Sn<sub>3</sub>Ge<sub>2</sub>Si<sub>3</sub> (space group No. 8)
functional: DFT-LDA
energy of mixing from Ge5Si3 and Sn5Si3 in the Cm structure: 30.09 meV/atom